First-principles data

| crystal | symmetry | system | functional | remark | result |
|---|---|---|---|---|---|
| nickel palladium telluride (NiPdTe$_6$) | R$\bar{3}$ | - | r²SCAN+rVV10 | - | imaginary dielectric function ε$_2$ (interband only) at 3 eV 10; imaginary dielectric function ε$_2$ (interband only) at 5 eV 3.2 |
| stannite Cu$_2$SiTe$_4$Zn | - | - | DFT-PBEsol | - | E$_{form}$ -0.14 eV/atom |
| cesium rubidium potassium chloride (CsRb$_2$KCl$_4$) | P2/m | - | r²SCAN+SOC | - | valence-band spin splitting Δ$_v$ 0.00 meV; linear-in-k valence-band spin-splitting parameter 0.00 eV Å; energy separation of the spin-split conduction bands 0.00 meV; conduction-band spin-splitting coefficient α 0.00 eV Å |
| hafnium tantalum nitride (HfTa$_3$N$_6$) | P2$_1$/m | - | DFT-r2SCAN | - | average volume per atom 10.9 Å³/atom |
| ClCs$_2$CuI$_5$Mn | Fmm2 | 120° spin spiral | DFT-PBEsol | - | largest atomic spin magnetic moment 3.552 μ_B; energy relative to the solution from a ferromagnetic initial guess 4.361 meV per Mn atom |
| Al$_2$As$_2$SZn | Cmc2$_1$ | temperature: 300 | DFT-r2SCAN | - | lattice contribution to the thermal conductivity at 300 K, maximized over direction (Boltzmann equation, r2SCAN functional) 19.47 W/(m K); isotopically pure average lattice thermal conductivity at 300 K (r2SCAN, BTE) 19.02 W/(m K); Γ$_{4ph}$/Γ$_{total}$ of heat-carrying phonons at 300 K (r2SCAN, BTE) 12.0 %; phonon mean free path at 50% cumulative lattice thermal conductivity at 300 K (BTE, r2SCAN) 304.0 nm; κ$_{lat}$ along the a axis at 300 K from the phonon Boltzmann equation in r2SCAN 18.47 W/(m K); r2SCAN lattice thermal conductivity κ$_L$ in the b direction at 300 K from the phonon Boltzmann equation 17.79 W/(m K) |
| scandium indium nitride (Sc$_3$In$_2$N$_5$) | C2/m | - | DFT-r2SCAN | - | average volume per atom 11.9 Å³/atom |
| orthorhombic CaTi$_2$O$_4$ (001) deposited on orthorhombic Au$_2$O$_3$ (100) | - | - | r²SCAN+rVV10 | - | minimum interfacial distance 2.18 angstrom; interface dipole potential -3.92 eV |
| Bi$_2$SiTi$_4$ | I4/mcm | - | DFT-r2SCAN | - | N(E$_F$) with SOC 0.91 per eV per atom |
| CeCo2Al3 | P6/mmm | - | DFT-r2SCAN | doubtful | elastic stiffness c13 61.05 GPa; elastic stiffness c33 216.8 GPa; elastic stiffness c44 84.38 GPa; largest atomic spin magnetic moment 1.130 μ_B; Poisson's ratio (Hill) 0.238; longitudinal acoustic velocity (polycrystalline average) 5.754 km/s |
| Cd$_4$MgS$_2$Te$_3$ | R3m | - | DFT-PBEsol | - | E$_{form}$ -0.55 eV/atom |
| cesium thallium chloride (Cs$_3$Tl$_2$Cl$_9$) | R$\bar{3}$c | (10$\bar{1}$1) slab, terminated by Cl (out of CsCl$_3$), with CsCl$_2$ (out of CsCl$_3$) and Tl beneath, from the bulk band edges | r²SCAN+rVV10 | - | surface electron affinity 5.10 eV |
| AgLi2PS4 | I-42m | - | DFT-HSE06 | - | computed electronic band gap 3.24 eV |
| BrIPb | Pnma | native Pb interstitial (Pb$_{\mathrm{i}}$), at the defect's most favorable μ limit | r²SCAN+rVV10 with HSE06 band edges | further charges may be stable | defect formation energy at mid-gap 0.85 eV |
| Al$_5$As$_3$Sb$_2$ | Imm2 | (001) plane strained biaxially by +3% | DFT-HSE06 | - | computed electronic band gap 1.46 eV |
| amorphous Co60Fe29Nb11 | - | - | DFT-r2SCAN | a learned potential made the glass; some cells are partly ordered | mass density 8.54 g/cm³ |
| In$_6$O$_{12}$Te | R$\bar{3}$ | p-type transport | r²SCAN+SOC | The holes are so heavy that they may hop rather than move in bands, which the calculation assumes | absolute Seebeck coefficient S(T = 300 K) at doping level N = 1e+18 cm⁻³ 809 μV K⁻¹; absolute Seebeck coefficient S(T = 300 K) at doping level N = 1e+19 cm⁻³ 610 μV K⁻¹; absolute Seebeck coefficient S(T = 300 K) at doping level N = 1e+20 cm⁻³ 412 μV K⁻¹; absolute Seebeck coefficient S(T = 300 K) at doping level N = 1e+21 cm⁻³ 216 μV K⁻¹ |
| Zr$_2$TiNb intermetallic | P4/mmm | - | DFT-r2SCAN | - | E$_{form}$ 0.10 eV/atom |
| Cu$_2$GeSe$_2$Te$_2$Zn | Fmm2 | - | PET-MAD-S 1.6 (machine-learned potential) | - | average volume per atom 24.5 Å³/atom |
| Cu2ZnTiS2Se2 | P1 | - | PET-OMat-S (machine-learned potential) | without LO-TO splitting | highest-frequency Γ mode without LO–TO splitting 386 1/cm |
| Cu2InBTe2Se2 | P1 | - | DFT-HSE06 | - | average volume per atom 23.3 Å³/atom |
| CsMgPS$_4$ | P2$_1$/m | - | r²SCAN+rVV10 | - | ⟨V$_{Bader}$⟩(Cs) 37.4 Å3; ⟨V$_{Bader}$⟩(Mg) 6.3 Å3; ⟨V$_{Bader}$⟩(P) 9.6 Å3; ⟨V$_{Bader}$⟩(S) 30.5 Å3 |
| Mg$_2$GaAl intermetallic | C2/m | - | DFT-r2SCAN | - | shear modulus 32.3 GPa; Young's modulus (Y) 81.4 GPa; transverse contraction ratio 0.26; ρ 3.23 g/cm³; bulk modulus 56.5 GPa; elastic anisotropy (universal index) 0.07 |
| La$_2$IrGa$_3$ intermetallic | Fmmm | - | DFT-r2SCAN | - | Drude plasma frequency 2.61 eV; r.m.s. Fermi speed 3.13 ×10⁵ m/s; bulk resistivity × electron mean free path 26.4 ×10⁻¹⁶ Ω m²; minimum plasma energy ħω_p 2.02 eV; maximum plasma frequency 2.94 eV; best-axis ρλ 20.1 ×10⁻¹⁶ Ω m² |